Task: estimate the r²SCAN result for GaB3N4 in P-43m.
Answer: unit cell volume (Z = 1) 57.25 Å³ and volume per atom 7.156 Å³

Task: estimate the r2SCAN+rVV10 result for TaOCl2 in P2/m.
Answer: cell volume 174.0 Å³ and number of formula units Z 2

Task: estimate the HSE06 result for the magnesium hafnium tin iodide Mg2HfSn3I14 in P1.
Answer: cell volume (20 atoms) 894.8 Å³

Task: estimate the r²SCAN result for ZrVZn4 in P4/mmm.
Answer: unit cell volume 92.52 Å³ and number of formula units Z 1

Task: estimate the r2SCAN+rVV10 result for LiAgAl2Te4 in I-4.
Answer: unit cell volume 477.9 Å³ and number of formula units Z 2

Task: estimate the PBEsol result for CuW8 in I4/mmm.
Answer: unit cell volume 276.3 Å³ and number of formula units Z 2

Q: What does r²SCAN give for ZrMoAl intermetallic in Cmcm?
A: The unit-cell volume (Z = 8) is 430.1 Å³.

Task: estimate the r²SCAN result for Nb5TiCN5 in P3m1.
Answer: unit cell volume 129.3 Å³ and number of atoms in the cell 12

Task: estimate the r²SCAN result for the yttrium indium germanide Y2InGe2 in P4/mbm.
Answer: conventional cell volume 228.2 Å³ and number of formula units Z 2

Q: What does PBEsol give for the lead mercury telluride PbHg3Te4 in P-43m?
A: The cell volume is 299.7 Å³ and the number of atoms in the cell is 8.

Task: estimate the r²SCAN result for B3O4F in Pnma.
Answer: unit cell volume 376.6 Å³ and number of formula units Z 4

Task: estimate the PBEsol result for BaMg2Au3 intermetallic in P4/mmm.
Answer: cell volume 126.1 Å³, number of formula units Z 1 and volume per atom 21.01 Å³

Task: estimate the r²SCAN result for MoPt2Co intermetallic in P4/mmm.
Answer: unit cell volume (4 atoms) 57.28 Å³

Q: What does HSE06 give for V3Mn intermetallic in Cmmm?
A: The conventional cell volume is 97.95 Å³, the number of atoms in the cell is 8 and the volume per atom is 12.24 Å³.

Q: What does r²SCAN give for the scandium bismuth oxide Sc4Bi2O in I4/mmm?
A: The unit cell volume (14 atoms) is 295.3 Å³ and the volume per atom is 21.09 Å³.

Task: estimate the PBEsol result for the niobium sulfide Nb2S5 in Pnma.
Answer: unit cell volume (28 atoms) 665.1 Å³